DFT results

We ran HSE06+D3(BJ) on NbSe2H in R3m and found that its unit cell volume (hexagonal axes) is 186.6 Å³, its number of atoms in the cell is 12 and its volume per atom is 15.55 Å³. When TiRbPBr2 in P-6m2 is calculated with PBEsol, the unit cell volume (5 atoms) is 144.6 Å³ and the volume per atom is 28.92 Å³.